Ti$_{6}$CO$_{2}$N$_{3}$ (C2/m, monoclinic) was studied in r²SCAN, where its imaginary dielectric function ε$_{2}$ (interband only) at 0.5 eV equals 83, its imaginary dielectric function ε$_{2}$ (interband only) at 0.75 eV equals 55, its imaginary dielectric function ε$_{2}$ (interband only) at 1 eV equals 51, its imaginary dielectric function ε$_{2}$ (interband only) at 1.25 eV equals 33, its imaginary dielectric function ε$_{2}$ (interband only) at 1.5 eV equals 19 and its imaginary dielectric function ε$_{2}$ (interband only) at 2 eV equals 8.7.
NiAl12 (Im-3) was studied in r²SCAN, where its imaginary dielectric function ε$_{2}$ (interband only) at 3 eV equals 14 and its imaginary dielectric function ε$_{2}$ (interband only) at 5 eV equals 3.0.
Within r²SCAN, hcp In (P63/mmc) is found to have an imaginary dielectric function ε$_{2}$ (interband only) at 3 eV of 2.8 and an imaginary dielectric function ε$_{2}$ (interband only) at 5 eV of 0.81.
CuRuLa$_{2}$ (P2$_{1}$/m, monoclinic) was studied in r²SCAN, where its imaginary dielectric function ε$_{2}$ (interband only) at 3 eV equals 14 and its imaginary dielectric function ε$_{2}$ (interband only) at 5 eV equals 6.3.
Sn$_{2}$Ga$_{2}$Ba (I4/mmm, tetragonal) was studied in r²SCAN, where its imaginary dielectric function ε$_{2}$ (interband only) at 0.5 eV equals 15, its imaginary dielectric function ε$_{2}$ (interband only) at 0.75 eV equals 32, its imaginary dielectric function ε$_{2}$ (interband only) at 1 eV equals 22, its imaginary dielectric function ε$_{2}$ (interband only) at 1.25 eV equals 18, its imaginary dielectric function ε$_{2}$ (interband only) at 1.5 eV equals 23 and its imaginary dielectric function ε$_{2}$ (interband only) at 2 eV equals 22.
Mg3IrPd2In3 (P-62m) was studied in r²SCAN, where its imaginary dielectric function ε$_{2}$ (interband only) at 3 eV equals 10 and its imaginary dielectric function ε$_{2}$ (interband only) at 5 eV equals 6.0.
Within r²SCAN, GaFe$_{2}$Ti$_{3}$ (P4/mmm, tetragonal) is found to have an imaginary dielectric function ε$_{2}$ (interband only) at 3 eV of 19 and an imaginary dielectric function ε$_{2}$ (interband only) at 5 eV of 9.6.
YNiP (P63/mmc) was studied in r²SCAN, where its imaginary dielectric function ε$_{2}$ (interband only) at 0.5 eV equals 28, its imaginary dielectric function ε$_{2}$ (interband only) at 0.75 eV equals 21, its imaginary dielectric function ε$_{2}$ (interband only) at 1 eV equals 16, its imaginary dielectric function ε$_{2}$ (interband only) at 1.25 eV equals 12, its imaginary dielectric function ε$_{2}$ (interband only) at 1.5 eV equals 15 and its imaginary dielectric function ε$_{2}$ (interband only) at 2 eV equals 8.8.
Pt$_{5}$Ba$_{2}$B$_{4}$ (C2/m, monoclinic) was studied in r²SCAN, where its imaginary dielectric function ε$_{2}$ (interband only) at 0.5 eV equals 42, its imaginary dielectric function ε$_{2}$ (interband only) at 0.75 eV equals 21, its imaginary dielectric function ε$_{2}$ (interband only) at 1 eV equals 19, its imaginary dielectric function ε$_{2}$ (interband only) at 1.25 eV equals 20, its imaginary dielectric function ε$_{2}$ (interband only) at 1.5 eV equals 18 and its imaginary dielectric function ε$_{2}$ (interband only) at 2 eV equals 15.
SnInZr$_{6}$ (P-6m2, hexagonal) was studied in r²SCAN, where its imaginary dielectric function ε$_{2}$ (interband only) at 3 eV equals 14 and its imaginary dielectric function ε$_{2}$ (interband only) at 5 eV equals 7.3.
Hf2GaAl6 (C2/m) was studied in r²SCAN, where its imaginary dielectric function ε$_{2}$ (interband only) at 0.5 eV equals 50, its imaginary dielectric function ε$_{2}$ (interband only) at 0.75 eV equals 47, its imaginary dielectric function ε$_{2}$ (interband only) at 1 eV equals 46, its imaginary dielectric function ε$_{2}$ (interband only) at 1.25 eV equals 45, its imaginary dielectric function ε$_{2}$ (interband only) at 1.5 eV equals 37 and its imaginary dielectric function ε$_{2}$ (interband only) at 2 eV equals 32.
Within r²SCAN, Sr₂RhInN (P4/mmm, no. 123) is found to have an imaginary dielectric function ε$_{2}$ (interband only) at 0.5 eV of 32, an imaginary dielectric function ε$_{2}$ (interband only) at 0.75 eV of 25, an imaginary dielectric function ε$_{2}$ (interband only) at 1 eV of 28, an imaginary dielectric function ε$_{2}$ (interband only) at 1.25 eV of 25, an imaginary dielectric function ε$_{2}$ (interband only) at 1.5 eV of 16 and an imaginary dielectric function ε$_{2}$ (interband only) at 2 eV of 8.2.
Within r²SCAN, In$_{2}$Ag (I4$_{1}$/amd, tetragonal) is found to have an imaginary dielectric function ε$_{2}$ (interband only) at 0.5 eV of 132, an imaginary dielectric function ε$_{2}$ (interband only) at 0.75 eV of 84, an imaginary dielectric function ε$_{2}$ (interband only) at 1 eV of 65, an imaginary dielectric function ε$_{2}$ (interband only) at 1.25 eV of 45, an imaginary dielectric function ε$_{2}$ (interband only) at 1.5 eV of 36 and an imaginary dielectric function ε$_{2}$ (interband only) at 2 eV of 18.
NiY$_{2}$ (Pnma, orthorhombic) was studied in r²SCAN, where its imaginary dielectric function ε$_{2}$ (interband only) at 0.5 eV equals 59, its imaginary dielectric function ε$_{2}$ (interband only) at 0.75 eV equals 33, its imaginary dielectric function ε$_{2}$ (interband only) at 1 eV equals 19, its imaginary dielectric function ε$_{2}$ (interband only) at 1.25 eV equals 17, its imaginary dielectric function ε$_{2}$ (interband only) at 1.5 eV equals 19 and its imaginary dielectric function ε$_{2}$ (interband only) at 2 eV equals 19.
RhLa$_{2}$B$_{10}$ (Pbam, orthorhombic) was studied in r²SCAN, where its imaginary dielectric function ε$_{2}$ (interband only) at 0.5 eV equals 17, its imaginary dielectric function ε$_{2}$ (interband only) at 0.75 eV equals 14, its imaginary dielectric function ε$_{2}$ (interband only) at 1 eV equals 12, its imaginary dielectric function ε$_{2}$ (interband only) at 1.25 eV equals 12, its imaginary dielectric function ε$_{2}$ (interband only) at 1.5 eV equals 14 and its imaginary dielectric function ε$_{2}$ (interband only) at 2 eV equals 13.
Within r²SCAN, Mo$_{5}$Ta$_{6}$Sb (Immm, orthorhombic) is found to have an imaginary dielectric function ε$_{2}$ (interband only) at 0.5 eV of 66, an imaginary dielectric function ε$_{2}$ (interband only) at 0.75 eV of 52, an imaginary dielectric function ε$_{2}$ (interband only) at 1 eV of 40, an imaginary dielectric function ε$_{2}$ (interband only) at 1.25 eV of 40, an imaginary dielectric function ε$_{2}$ (interband only) at 1.5 eV of 39 and an imaginary dielectric function ε$_{2}$ (interband only) at 2 eV of 31.
In$_{3}$Pd$_{4}$Zr (P4/mmm, tetragonal) was studied in r²SCAN, where its imaginary dielectric function ε$_{2}$ (interband only) at 0.5 eV equals 35, its imaginary dielectric function ε$_{2}$ (interband only) at 0.75 eV equals 30, its imaginary dielectric function ε$_{2}$ (interband only) at 1 eV equals 26, its imaginary dielectric function ε$_{2}$ (interband only) at 1.25 eV equals 21, its imaginary dielectric function ε$_{2}$ (interband only) at 1.5 eV equals 16 and its imaginary dielectric function ε$_{2}$ (interband only) at 2 eV equals 14.
IrNi$_{2}$Ca$_{2}$ (C2/c, monoclinic) was studied in r²SCAN, where its imaginary dielectric function ε$_{2}$ (interband only) at 0.5 eV equals 41, its imaginary dielectric function ε$_{2}$ (interband only) at 0.75 eV equals 33, its imaginary dielectric function ε$_{2}$ (interband only) at 1 eV equals 30, its imaginary dielectric function ε$_{2}$ (interband only) at 1.25 eV equals 26, its imaginary dielectric function ε$_{2}$ (interband only) at 1.5 eV equals 25 and its imaginary dielectric function ε$_{2}$ (interband only) at 2 eV equals 16.
Within r²SCAN, Y6In5Ga (Cmmm) is found to have an imaginary dielectric function ε$_{2}$ (interband only) at 0.5 eV of 12, an imaginary dielectric function ε$_{2}$ (interband only) at 0.75 eV of 16, an imaginary dielectric function ε$_{2}$ (interband only) at 1 eV of 37, an imaginary dielectric function ε$_{2}$ (interband only) at 1.25 eV of 44, an imaginary dielectric function ε$_{2}$ (interband only) at 1.5 eV of 34 and an imaginary dielectric function ε$_{2}$ (interband only) at 2 eV of 26.
Within r²SCAN, IrNi$_{2}$Co (P2/m, monoclinic) is found to have an imaginary dielectric function ε$_{2}$ (interband only) at 3 eV of 16 and an imaginary dielectric function ε$_{2}$ (interband only) at 5 eV of 5.3.
Within r²SCAN, CuIrHf$_{4}$ (Cmmm, orthorhombic) is found to have an imaginary dielectric function ε$_{2}$ (interband only) at 0.5 eV of 70, an imaginary dielectric function ε$_{2}$ (interband only) at 0.75 eV of 64, an imaginary dielectric function ε$_{2}$ (interband only) at 1 eV of 43, an imaginary dielectric function ε$_{2}$ (interband only) at 1.25 eV of 38, an imaginary dielectric function ε$_{2}$ (interband only) at 1.5 eV of 28 and an imaginary dielectric function ε$_{2}$ (interband only) at 2 eV of 22.
Ga$_{2}$InAu$_{4}$ (R-3m, rhombohedral) was studied in r²SCAN, where its imaginary dielectric function ε$_{2}$ (interband only) at 0.5 eV equals 80, its imaginary dielectric function ε$_{2}$ (interband only) at 0.75 eV equals 73, its imaginary dielectric function ε$_{2}$ (interband only) at 1 eV equals 59, its imaginary dielectric function ε$_{2}$ (interband only) at 1.25 eV equals 33, its imaginary dielectric function ε$_{2}$ (interband only) at 1.5 eV equals 22 and its imaginary dielectric function ε$_{2}$ (interband only) at 2 eV equals 15.
Within r²SCAN, NiCo$_{2}$Ge (P4/mmm, tetragonal) is found to have an imaginary dielectric function ε$_{2}$ (interband only) at 0.5 eV of 38, an imaginary dielectric function ε$_{2}$ (interband only) at 0.75 eV of 45, an imaginary dielectric function ε$_{2}$ (interband only) at 1 eV of 41, an imaginary dielectric function ε$_{2}$ (interband only) at 1.25 eV of 46, an imaginary dielectric function ε$_{2}$ (interband only) at 1.5 eV of 35 and an imaginary dielectric function ε$_{2}$ (interband only) at 2 eV of 35.
Within r²SCAN, NiCuIn4 (I4/mcm) is found to have an imaginary dielectric function ε$_{2}$ (interband only) at 3 eV of 15 and an imaginary dielectric function ε$_{2}$ (interband only) at 5 eV of 4.5.
Within r²SCAN, La6SnGe (P4/mmm) is found to have an imaginary dielectric function ε$_{2}$ (interband only) at 0.5 eV of 51, an imaginary dielectric function ε$_{2}$ (interband only) at 0.75 eV of 52, an imaginary dielectric function ε$_{2}$ (interband only) at 1 eV of 48, an imaginary dielectric function ε$_{2}$ (interband only) at 1.25 eV of 36, an imaginary dielectric function ε$_{2}$ (interband only) at 1.5 eV of 23 and an imaginary dielectric function ε$_{2}$ (interband only) at 2 eV of 23.
Bi$_{4}$AuPd$_{3}$Ba$_{2}$ (P-4m2, tetragonal) was studied in r2SCAN+rVV10, where its imaginary dielectric function ε$_{2}$ (interband only) at 3 eV equals 8.7 and its imaginary dielectric function ε$_{2}$ (interband only) at 5 eV equals 6.9.
GaCu$_{4}$Ca (P-6m2, hexagonal) was studied in r²SCAN, where its imaginary dielectric function ε$_{2}$ (interband only) at 3 eV equals 6.3 and its imaginary dielectric function ε$_{2}$ (interband only) at 5 eV equals 5.5.
SnZn$_{2}$La$_{3}$ (P-3m1, trigonal) was studied in r²SCAN, where its imaginary dielectric function ε$_{2}$ (interband only) at 0.5 eV equals 41, its imaginary dielectric function ε$_{2}$ (interband only) at 0.75 eV equals 43, its imaginary dielectric function ε$_{2}$ (interband only) at 1 eV equals 40, its imaginary dielectric function ε$_{2}$ (interband only) at 1.25 eV equals 33, its imaginary dielectric function ε$_{2}$ (interband only) at 1.5 eV equals 26 and its imaginary dielectric function ε$_{2}$ (interband only) at 2 eV equals 20.
Sn$_{5}$IrCa (P4/mmm, tetragonal) was studied in r²SCAN, where its imaginary dielectric function ε$_{2}$ (interband only) at 0.5 eV equals 71, its imaginary dielectric function ε$_{2}$ (interband only) at 0.75 eV equals 58, its imaginary dielectric function ε$_{2}$ (interband only) at 1 eV equals 47, its imaginary dielectric function ε$_{2}$ (interband only) at 1.25 eV equals 35, its imaginary dielectric function ε$_{2}$ (interband only) at 1.5 eV equals 30 and its imaginary dielectric function ε$_{2}$ (interband only) at 2 eV equals 27.
AlNi$_{3}$Y$_{2}$ (P6$_{3}$/mmc, hexagonal) was studied in r²SCAN, where its imaginary dielectric function ε$_{2}$ (interband only) at 3 eV equals 12 and its imaginary dielectric function ε$_{2}$ (interband only) at 5 eV equals 6.0.
Ir$_{4}$Ba$_{3}$Si$_{16}$ (I4/mmm, tetragonal) was studied in r²SCAN, where its imaginary dielectric function ε$_{2}$ (interband only) at 3 eV equals 12 and its imaginary dielectric function ε$_{2}$ (interband only) at 5 eV equals 9.9.
Pt$_{2}$PdPu (P4/mmm, tetragonal) was studied in r²SCAN, where its imaginary dielectric function ε$_{2}$ (interband only) at 0.5 eV equals 63, its imaginary dielectric function ε$_{2}$ (interband only) at 0.75 eV equals 32, its imaginary dielectric function ε$_{2}$ (interband only) at 1 eV equals 11, its imaginary dielectric function ε$_{2}$ (interband only) at 1.25 eV equals 7.6, its imaginary dielectric function ε$_{2}$ (interband only) at 1.5 eV equals 9.1 and its imaginary dielectric function ε$_{2}$ (interband only) at 2 eV equals 24.